Calculated properties

r²SCAN with HSE06 band edges run on Ca2B6O11 (P21/c), interstitial B (remark: further charges may be stable) finished: emission width at 300 K (electron capture at charge +3) = 1.04 eV